At the r²SCAN level, CaTm2S4 (space group Pnma) shows a phonon entropy S_ph(50 K) of 21.0 J/(mol K), a phonon entropy S_ph(100 K) of 68.6 J/(mol K), a phonon entropy S_ph(200 K) of 155.4 J/(mol K), a phonon entropy S_ph(298 K) of 217.7 J/(mol K), a phonon entropy S_ph(600 K) of 334.6 J/(mol K) and a phonon entropy S_ph(1000 K) of 422.8 J/(mol K).